First-principles data

formula	space group	system	method	Seebeck coefficient α for a doping density of 1e+18/cm³ at 600 K [μV/K]	Seebeck coefficient α for a doping density of 1e+19/cm³ at 600 K [μV/K]	Seebeck coefficient α for a doping density of 1e+20/cm³ at 600 K [μV/K]
rhombohedral CdGaSbS	R3m	mobile electrons	HSE06+SOC	-336	-160	-54